Calculated properties

Q: What does DFT-HSE06 give for RbDyO2 (space group P63/mmc)?
A: The ρ_calc is 6.82 g/cm³ and the ΔE vs. competing phases is -92 meV atom⁻¹.

Q: What does r2SCAN+U give for SrCu3O4 (space group Cmmm)?
A: The ρ_calc is 5.34 g/cm³ and the ΔE vs. competing phases is 24 meV atom⁻¹.

Q: What does DFT-PBEsol give for Sr4PtPd (space group C2/m)?
A: The ρ_calc is 4.804 g/cm³, the average nearest-neighbour interatomic distance is 2.962 Å, the lattice parameter along the a axis is 15.71 Å, the lattice parameter b is 4.342 Å, the lattice parameter c is 7.499 Å and the angle between the a and c axes of the conventional cell is 118.2 degrees.

Task: estimate the DFT-r2SCAN result for Rh2NiCu2Al5 (space group Cm).
Answer: ρ_calc 6.236 g/cm³, average nearest-neighbour interatomic distance 2.449 Å, lattice parameter along the a axis 11.95 Å, lattice parameter b 4.106 Å, lattice parameter c 6.844 Å and angle between the a and c axes of the conventional cell 123.4 degrees

Task: estimate the r2SCAN+rVV10 result for CuSnOS (space group P4/nmm).
Answer: ρ_calc 4.848 g/cm³, average nearest-neighbour interatomic distance 2.231 Å, lattice parameter along the a axis 3.532 Å, lattice parameter c 12.64 Å and average nearest-neighbor distance at the 4-coordinate Sn site 2.164 Å

Task: estimate the r2SCAN+rVV10 result for amorphous Ge26Se38Te36 (remark: a learned potential made the glass).
Answer: density d 4.77 g/cm³

Task: estimate the DFT-r2SCAN result for Sc3TiRh2 (space group P4mm).
Answer: ρ_calc 5.812 g/cm³, average nearest-neighbour interatomic distance 2.734 Å, lattice parameter along the a axis 3.176 Å, lattice parameter c 11.00 Å and mean distance between the Sc site and its first-shell neighbors 3.108 Å

Task: estimate the DFT-r2SCAN result for VCoAs (space group P4/nmm).
Answer: ρ_calc 7.856 g/cm³, average nearest-neighbour interatomic distance 2.440 Å, lattice parameter along the a axis 3.546 Å, lattice parameter c 6.214 Å and average nearest-neighbor distance at the 9-coordinate Co site 2.539 Å